Calculated properties

Calculations on Ag3O (space group P-31m) with r²SCAN yield a plasma energy ħω_p of 1.8 eV, an rms Fermi velocity of 0.35 ×10⁶ m/s, a sum of the spin-up and spin-down DOS at the Fermi energy of 0.15 per eV per atom, an EPC constant λ of 0.14, a transport electron-phonon coupling constant of 0.17 and an energy below which phonons contribute 50% of the transport coupling constant λ<sub>tr</sub> of 14 meV.
Calculations on Rb2Au3 (space group Immm) with PBEsol + SOC yield a plasma energy ħω_p of 3.9 eV, an rms Fermi velocity of 0.88 ×10⁶ m/s, an Allen–Dynes logarithmically averaged phonon energy of 6.5 meV, an Allen–Dynes root-mean-square phonon frequency ω<sub>2</sub> of 7.8 meV, a λ⟨ω²⟩ of 14 meV² and a median phonon energy weighted by α²F(ω)/ω of 6.4 meV.
With r²SCAN, we obtain for cuprostibite (dicopper antimonide) a plasma energy ħω_p along a of 6.9 eV and a c-axis plasma frequency of 5.7 eV.
With PBEsol, we obtain for MnFeNi<sub>6</sub> (space group P4/mmm) a majority-spin plasma energy of 4.8 eV, a majority-spin DOS at E<sub>F</sub> of 0.21 per eV per atom, a λ (majority spin) of 0.076, a transport EPC parameter in the majority spin channel of 0.073, an ω<sub>p</sub> for minority-spin electrons of 2.6 eV and a Fermi-level DOS of minority-spin electrons of 0.53 per eV per atom.
Calculations on Hf<sub>4</sub>AlC<sub>2</sub>S (space group P-6m2) with PBEsol + SOC yield a plasma energy ħω_p of 3.2 eV, an rms Fermi velocity of 0.50 ×10⁶ m/s, a sum of the spin-up and spin-down DOS at the Fermi energy of 0.24 per eV per atom, an EPC constant λ of 0.21, a transport electron-phonon coupling constant of 0.21 and an energy below which phonons contribute 50% of the transport coupling constant λ<sub>tr</sub> of 21 meV.
Calculations on LaPtGe<sub>2</sub> (space group Cmcm) with r²SCAN yield a plasma energy ħω_p of 4.4 eV, an rms Fermi velocity of 0.67 ×10⁶ m/s, a sum of the spin-up and spin-down DOS at the Fermi energy of 0.35 per eV per atom, an EPC constant λ of 0.51, a transport electron-phonon coupling constant of 0.51 and an energy below which phonons contribute 50% of the transport coupling constant λ<sub>tr</sub> of 11 meV.
Calculations on Nb2Si (space group I4/mcm) with r²SCAN yield a plasma energy ħω_p along a of 2.8 eV and a c-axis plasma frequency of 4.0 eV.
With r²SCAN, we obtain for Mo<sub>2</sub>Zn<sub>9</sub>Ga<sub>3</sub> (space group P-3m1) a plasma energy ħω_p of 4.2 eV, an rms Fermi velocity of 0.66 ×10⁶ m/s, a sum of the spin-up and spin-down DOS at the Fermi energy of 0.24 per eV per atom, an EPC constant λ of 0.37, a transport electron-phonon coupling constant of 0.41 and an energy below which phonons contribute 50% of the transport coupling constant λ<sub>tr</sub> of 17 meV.
Calculations on rock-salt hafnium monocarbide with r²SCAN yield a plasma energy ħω_p of 3.7 eV, an rms Fermi velocity of 0.74 ×10⁶ m/s, an Allen–Dynes logarithmically averaged phonon energy of 39 meV, an Allen–Dynes root-mean-square phonon frequency ω<sub>2</sub> of 52 meV, a λ⟨ω²⟩ of 510 meV² and a median phonon energy weighted by α²F(ω)/ω of 58 meV.
With r²SCAN, we obtain for La2Mg4RuAg (space group Amm2) a plasma energy ħω_p along a of 3.0 eV, a b-axis plasma energy of 3.8 eV and a c-axis plasma frequency of 2.2 eV.
Calculations on Y<sub>2</sub>ScRuGa<sub>3</sub>Ge<sub>2</sub> (space group Amm2) with r²SCAN yield a plasma energy ħω_p of 1.9 eV, an rms Fermi velocity of 0.33 ×10⁶ m/s, a sum of the spin-up and spin-down DOS at the Fermi energy of 0.25 per eV per atom, an EPC constant λ of 0.23, a transport electron-phonon coupling constant of 0.23 and an energy below which phonons contribute 50% of the transport coupling constant λ<sub>tr</sub> of 19 meV.
Calculations on In2Te (space group P-3m1) with PBEsol + SOC yield a plasma energy ħω_p of 5.1 eV, an rms Fermi velocity of 0.95 ×10⁶ m/s, an Allen–Dynes logarithmically averaged phonon energy of 6.6 meV, an Allen–Dynes root-mean-square phonon frequency ω<sub>2</sub> of 8.5 meV, a λ⟨ω²⟩ of 44 meV² and a median phonon energy weighted by α²F(ω)/ω of 7.2 meV.
Calculations on B33 HfPt with r²SCAN yield a plasma energy ħω_p of 4.1 eV, an rms Fermi velocity of 0.55 ×10⁶ m/s, a sum of the spin-up and spin-down DOS at the Fermi energy of 0.39 per eV per atom, an EPC constant λ of 0.28, a transport electron-phonon coupling constant of 0.28 and an energy below which phonons contribute 50% of the transport coupling constant λ<sub>tr</sub> of 11 meV.
Calculations on Zr2Nb2Rh (space group I4/mmm) with r²SCAN yield a plasma energy ħω_p along a of 5.3 eV and a c-axis plasma frequency of 3.0 eV.
Calculations on pentacopper silicide (space group P-62m) with r²SCAN yield a plasma energy ħω_p along a of 6.8 eV and a c-axis plasma frequency of 8.1 eV.
Calculations on La5BiTe4 (space group I4/mmm) with r²SCAN yield a plasma energy ħω_p along a of 4.3 eV and a c-axis plasma frequency of 3.9 eV.